Simulation summary

| Formula | Symmetry | Theory | Largest principal static electronic refractive index n(0) | Wemple–DiDomenico oscillator energy [eV] |
|---|---|---|---|---|
| ThSiO4 | P21/c | r2SCAN with the gap of HSE06, with independent particles | 1.86 | 12.3 |